Calculated properties

CsRh2In9 in P6/mmm
functional: r²SCAN
mass density: 7.53 g cm⁻³
energy relative to competing phases: -22 meV per atom
crystal binding energy relative to isolated atoms: 3.14 eV atom⁻¹
DOS at the Fermi level: 0.17 per eV per atom

AuGaLa in P6₃/mmc
functional: r²SCAN+D3(BJ)-ATM
lowest optical-branch frequency at the BZ center (negative for an imaginary mode): 63.91 cm-1

AlCdGaS₄ in I4̄
functional: GGA-PBEsol
single-crystal elastic constant C33: 56.35 GPa
single-crystal elastic constant C44: 34.08 GPa
highest Γ-point phonon frequency of the simulation cell: 443.1 cm-1
excess enthalpy over a mechanical mixture of I4̄ CdGa₂S₄ and I4̄ CdAl₂S₄: 0.577 meV per atom
ν_VRH: 0.268
aggregate compressional wave velocity V_P: 4.452 km s⁻¹

CaMg2Pd2 in I4/mmm
functional: r²SCAN, from the optical spectrum
free-carrier plasma frequency ω_p: 5.69 eV

PdPtTe₂ in P3̄m1
functional: GGA-PBE
DOS near E_F (about ±0.2 eV): 0.522 states/eV per atom

Br₃Mn in R3̄c
functional: r²SCAN
atomic volume: 26.4 Å^3/atom

As₂BaCoMo in I4̄m2
functional: r²SCAN
maximum local magnetic moment: 1.54 μB
μ_0M: 0.00 T
magnitude of the spin polarization at the Fermi level: 0.0 %
energy by which FM order is favored over the best competing order: -25 meV per magnetic atom

demicheleite-(Cl) (BiClS) in Pnma
functional: r²SCAN+D4
mass density: 5.87 g cm⁻³
energy relative to competing phases: -36 meV per atom
observed: density = 6.04 g/cm³ (298 K, X-ray)

InLi in Pm3̄m
functional: PBE+D3(BJ)
DOS near E_F (about ±0.2 eV): 0.287 states/eV per atom
direction-averaged Drude plasma frequency: 8.014 eV
ρ × λ (directional average): 9.878 10⁻¹⁶ Ω m²

La2Rh3IrSi4 in Ibam
functional: r²SCAN
mass density: 8.40 g cm⁻³
energy relative to competing phases: 1 meV per atom
crystal binding energy relative to isolated atoms: 6.13 eV atom⁻¹
DOS at the Fermi level: 0.47 per eV per atom

C6HO6N3Br2 in C2
functional: r²SCAN+D4
mass density: 2.45 g cm⁻³
energy relative to competing phases: 746 meV per atom

BBiS₃ in P6₃
functional: HSE
calculated smallest direct gap: 2.47 eV

BeCN₂ in Cmc2₁
functional: r²SCAN
mass density: 2.16 g cm⁻³
energy relative to competing phases: 65 meV per atom
crystal binding energy relative to isolated atoms: 5.77 eV atom⁻¹

CoSnW in F4̄3m
functional: r²SCAN
net magnetic moment μ: 0.33 μB per atom

rock-salt CHf, pressurized to 8 GPa
functional: PET-OMAD-S (machine-learned potential)
atomic volume: 11.9 Å^3/atom

Rh2Pt in Fddd
functional: GGA-PBEsol
atomic volume: 14.0 Å^3/atom

AlGaYb in P3̄m1
functional: r²SCAN
300 K resistivity of 8-nm-wide square nanowires calculated with the r²SCAN functional: 37.5 uOhm cm

rock-salt BeO
functional: HSE06@PBE
calculated VBM–CBM gap: 10.42 eV
observed: BeO (P63mc): band gap = 10.59 eV (ground-state structure, not zinc-blende)

LiNaO₄Sb₂ in P1̄, compare: elements
functional: BEEF-vdW
E_f (BEEF-vdW): -1.578 eV atom⁻¹
BEEF-vdW ensemble standard deviation of the formation energy: 0.179 eV atom⁻¹

NTi, pressurized to 7.5 GPa
functional: GGA-PBEsol
remark: without LO-TO splitting
ω_max(Γ): 563 cm-1

B₂PSb in P4̄m2
functional: LDA
average electron effective mass: 0.31 m₀

ilmenite-type CdGeO₃
functional: r²SCAN
conduction-band density of states effective mass: 0.23 m₀
effective electron mass m_n* in the direction of lowest mass: 0.22 m₀
electron effective mass in the heaviest direction: 0.24 m₀
energy of the next band above the CBM at the same k-point, relative to the CBM: 4.30 eV
hole DOS mass: 11.23 m₀
smallest principal effective mass of holes: 2.33 m₀

LaLuN₂ in R3̄m
functional: HSE
calculated smallest direct gap: 1.04 eV

ordered CsI₀.₅Br₀.₅ in P4/mmm
functional: LDA
calculated VBM–CBM gap: 3.97 eV

B₂NP in P3m1
functional: r²SCAN
average electron effective mass: 0.40 m₀

Cl₄Mo in P2/c
functional: r²SCAN+U+rVV10
formation energy per atom: -1.06 eV atom⁻¹
observed: Cl4Mo (phase not stated): formation enthalpy = -477 kJ/mol (298 K)

FeRbSe₂ in C2/c
functional: r²SCAN+rVV10
atomic volume: 29.0 Å^3/atom

Ni₂P₂TiZr in P2₁/m
functional: r²SCAN
net magnetic moment μ: 0.00 μB per atom

CoGaMn in P3m1
functional: r²SCAN
mass density: 8.24 g cm⁻³
crystal binding energy relative to isolated atoms: 3.79 eV atom⁻¹
DOS at the Fermi level: 0.48 per eV per atom

RuZn3 in I4/mmm
functional: r²SCAN
atomic volume: 13.5 Å^3/atom

Ga₂Os₂U in Fddd
functional: GGA-PBE
formation energy per atom: 0.12 eV atom⁻¹

EuIrP in P2₁3
functional: r²SCAN
formation energy per atom: -1.22 eV atom⁻¹